Simulation summary

monoclinic Na2US3 [No. 12] | r2SCAN meta-GGA | cell volume 556.1 Å³ | number of formula units Z 4 | volume per atom 23.17 Å³
orthorhombic NbRu2Zn [No. 71] | r2SCAN meta-GGA | cell volume (Z = 2) 116.0 Å³
tetragonal Sr2ZrTiO6 [No. 87] | GGA-PBE | cell volume 263.3 Å³ | number of formula units Z 2
TaNb2N3 [P-62m] | GGA-PBE | cell volume 128.7 Å³ | number of formula units Z 2